Calculated properties

* film of AuSn(0001) [P6_3/mmc] on BeS(110) [F-43m]: r²SCAN+rVV10 with HSE06 band edges (remark: this method failed a lab check: a barrier's change between two metals on one substrate) n-type SBH 1.82 eV, p-type SBH 2.26 eV
* Cu on InAs(110): r²SCAN with HSE06 band edges (remark: this method failed a lab check: a barrier's change between two contacts on one III–V crystal; this method failed a lab check: a barrier's change between two nitrides or other such compounds on Si or Ge) n-type SBH -0.485 eV, p-type SBH 0.735 eV [measured: Cu on InAs: Schottky barrier for holes = 0.38 eV ((110) face, 80 K, p-type, atomically clean or etched surface)]